We ran r²SCAN on CsKCrI5 [P42mc] and found that its unit cell volume (16 atoms) is 739.7 Å³.
We ran r²SCAN on Na2HoWO8P [Ibca, No. 73] and found that its unit cell volume is 1483 Å³, its number of atoms in the cell is 104 and its volume per atom is 14.26 Å³.
We ran GGA-PBEsol on IrCo2NiAl4 [Pmm2] and found that its unit cell volume is 96.21 Å³ and its number of formula units Z is 1.
When FeOTe [Pmma, No. 51] is calculated with r²SCAN+rVV10, the unit cell volume is 100.3 Å³ and the number of atoms in the cell is 6.
We ran r²SCAN on La5IrAu2 [Pbam] and found that its unit cell volume is 482.1 Å³ and its number of atoms in the cell is 16.
When YCl [R-3m, No. 166] is calculated with r²SCAN+rVV10, the unit cell volume (hexagonal axes, 12 atoms) is 332.0 Å³.
We ran PET-MAD-S 1.6 (machine-learned potential) on RhIrW2 [Cmmm, No. 65] and found that its unit cell volume (8 atoms) is 118.6 Å³ and its volume per atom is 14.82 Å³.
When WNiSb2 [P63/mmc, No. 194] is calculated with mBEEF, the unit cell volume (Z = 2) is 144.9 Å³.